Calculated properties

crystal & space group & functional & energy of formation [eV per atom] \\
\hline
AgRhSnS4 & Imma & r2SCAN & -0.54 \\